## hexagonal MoSe$_2$(0001)/tetragonal BaTiO$_3$(100)
r²SCAN+rVV10 with HSE06 band edges results
valence offset (film less substrate): 1.66 eV
conduction offset (film less substrate): -0.222 eV

## pyrite-type RuTe$_2$(100)/chalcopyrite ZnSnSb$_2$(100)
r²SCAN+rVV10 with HSE06 band edges results
valence offset (film less substrate): -1.01 eV
conduction offset (film less substrate): -0.67 eV